Calculated properties

compound; symmetry; system; functional; remark; result
I4/mmm In(001) on Ia-3 Lu2O3(100); -; -; r2SCAN+rVV10; this method failed a lab check: work of separation; work of separation 1.49 J/m²
monoclinic C₇H₅F₂NO; P2₁; at 2 GPa; HSE06+D3(BJ); -; calculated band gap 4.59 eV